DFT results

According to DFT (PBEsol), NiAu (P4/nmm, No. 129) has a conventional cell volume (Z = 2) of 54.80 Å³ and a volume per atom of 13.70 Å³.
According to DFT (r2SCAN), VCu (P2_1/m, No. 11) has a volume of the conventional unit cell (Z = 2) of 49.03 Å³ and a volume per atom of 12.26 Å³.
At the PET-OMat-S (machine-learned potential) level, Ti4In3 (P63/m) shows a volume of the unit cell of 271.0 Å³ and a number of formula units Z of 2.
At the BEEF-vdW level, Hf3Se2 (I4/mmm, No. 139) shows a cell volume V (Z = 2) of 221.2 Å³.
According to Stillinger-Weber (force field), zinc-blende CdS has a unit cell volume (8 atoms) of 198.7 Å³.
At the DFT (LDA) level, KHClI (Pm, No. 6) shows a conventional cell volume (4 atoms) of 121.4 Å³.
According to hybrid DFT (HSE06), Y2GeSe (R-3m) has a unit-cell volume (hexagonal axes, Z = 3) of 300.3 Å³ and a volume per atom of 25.02 Å³.
At the hybrid DFT (HSE06) level, K4Pd2SO5 (Cm) shows a unit cell volume of 374.1 Å³, a number of formula units Z of 2 and a volume per atom of 15.59 Å³.
According to GFN1-xTB (tight binding), zinc-blende SiGe has a unit cell volume of 185.1 Å³ and a number of atoms in the cell of 8.
At the DFT (PBEsol) level, CdBe4S5 (R3m, No. 160) shows a unit cell volume (hexagonal axes) of 479.8 Å³ and a number of atoms in the cell of 30.
According to MACE-MPA-0 (machine-learned potential), Mg2SSe (R3m, No. 160) has a cell volume V (hexagonal axes, 12 atoms) of 302.9 Å³.
At the SevenNet-0 (machine-learned potential) level, HfGaAlTl (F222, No. 22) shows a volume of the conventional unit cell (16 atoms) of 313.3 Å³.
According to r2SCAN+rVV10, Ag3Cr2P2S10 (Cm, No. 8) has a unit cell volume of 702.8 Å³ and a number of atoms in the cell of 34.
At the r2SCAN+U level, Ca2MnIrO6 (P2_1/c, No. 14) shows a cell volume (20 atoms) of 226.4 Å³.
According to r2SCAN+U, Fe6O7F5 (Pm, No. 6) has a conventional cell volume of 196.0 Å³ and a number of formula units Z of 1.
According to PET-OMAD-S (machine-learned potential), HgCu2 (P-3m1, No. 164) has a unit cell volume of 44.38 Å³ and a number of formula units Z of 1.
According to rev-vdW-DF2, TaSiSb (P4/nmm, No. 129) has a unit cell volume (6 atoms) of 109.8 Å³ and a volume per atom of 18.30 Å³.
According to DFT (PBE), Sr5Ag6Te2 (R-3m, No. 166) has a cell volume V (hexagonal axes, Z = 3) of 1198 Å³.
According to PET-OMAD-S (machine-learned potential), InGaN2 (Pmc2_1, No. 26) has a conventional cell volume of 106.6 Å³ and a number of atoms in the cell of 8.
At the MS2 level, zinc-blende GaSb (F-43m, No. 216) shows a volume of the conventional unit cell of 228.0 Å³ and a number of formula units Z of 4.
According to DFT (PBEsol), Mg2HfGeO6 (R3, No. 146) has a unit cell volume (hexagonal axes) of 315.4 Å³ and a number of atoms in the cell of 30.
At the r2SCAN+rVV10 level, InCoGaF6 (C2, No. 5) shows a volume of the conventional unit cell (18 atoms) of 280.6 Å³ and a volume per atom of 15.59 Å³.
According to DFT (PBE), NbMo2Si6 (C2/m) has a volume of the conventional unit cell of 251.7 Å³ and a number of formula units Z of 2.
At the DFT (PBEsol) level, B2 SiRu shows a volume of the unit cell (Z = 1) of 24.67 Å³ and a volume per atom of 12.33 Å³.